Crystal  Symmetry  Functional  Result
As3InPd4Sr2  P-4m2  DFT-r2SCAN  average net Bader charge per Sr atom 1.42 e; average net Bader charge per Pd atom -0.49 e; average net Bader charge per In atom 0.46 e; average net Bader charge per As atom -0.44 e
Cu3S3SeSi  Cm  DFT-r2SCAN  average net Bader charge per Cu atom 0.56 e; average net Bader charge per Si atom 2.47 e; average net Bader charge per Se atom -0.87 e; average net Bader charge per S atom -1.10 e
AuNaPbS2  P2/c  r²SCAN+rVV10  average net Bader charge per Na atom 0.85 e; average net Bader charge per Pb atom 1.08 e; average net Bader charge per Au atom -0.13 e; average net Bader charge per S atom -0.90 e
CeRhSi  Pnma  DFT-r2SCAN  average net Bader charge per Ce atom 1.28 e; average net Bader charge per Rh atom -1.08 e; average net Bader charge per Si atom -0.20 e
PdPt5Ti2  Pbam  DFT-r2SCAN  average net Bader charge per Ti atom 1.68 e; average net Bader charge per Pd atom -0.28 e; average net Bader charge per Pt atom -0.62 e
BFe2Ir  Cmcm  DFT-r2SCAN  average net Bader charge per Fe atom 0.54 e; average net Bader charge per Ir atom -0.69 e; average net Bader charge per B atom -0.40 e
Cs2Se3Ti  Cmcm  r²SCAN+rVV10  average net Bader charge per Cs atom 0.79 e; average net Bader charge per Ti atom 1.71 e; average net Bader charge per Se atom -1.10 e
CaLa2Ir2  P4/mbm  DFT-r2SCAN  average net Bader charge per Ca atom 1.03 e; average net Bader charge per La atom 1.31 e; average net Bader charge per Ir atom -1.83 e
Ac2MnN4  P2_1/m  DFT-r2SCAN  average net Bader charge per Mn atom 1.52 e; average net Bader charge per Ac atom 2.09 e; average net Bader charge per N atom -1.42 e
CuVZn3  C2/m  DFT-r2SCAN  average net Bader charge per V atom 0.62 e; average net Bader charge per Cu atom -0.31 e; average net Bader charge per Zn atom -0.11 e
Cl8Re2S  C2/m  r²SCAN+rVV10  average net Bader charge per Re atom 1.79 e; average net Bader charge per S atom -0.30 e; average net Bader charge per Cl atom -0.41 e
Cu2NbPd9  P4/mmm  DFT-r2SCAN  average net Bader charge per Nb atom 1.56 e; average net Bader charge per Pd atom -0.24 e; average net Bader charge per Cu atom 0.29 e